crystal  space group  theory  remark  magnetic moment [μB per formula unit]
EuOs₁₂C₆  R3̄m, rhombohedral  PBE+U  another spin order may be lower  6.82
GdPdGa  P-62m  PBEsol  another spin order may be lower  7.12